[PET-OMat-S (machine-learned potential)] AuCuZnAl (P4mm, no. 99): unit-cell volume = 58.93 Å³, number of atoms in the cell = 4
[HSE06] Zn9AlGa2 (P-1, no. 2): unit-cell volume = 190.6 Å³, number of formula units Z = 1
[HISS] FeRu3Ga12 (Amm2, no. 38): unit-cell volume (Z = 2) = 534.9 Å³, volume per atom = 16.71 Å³
[PBE+D3(BJ)] Ga2SeS (P3m1, no. 156): unit-cell volume = 183.0 Å³, number of atoms in the cell = 8